formula & symmetry & theory & calculated Eg [eV] \\
\hline
ZnTi₃ & No. 139 & HSE06 hybrid DFT & 0.00 \\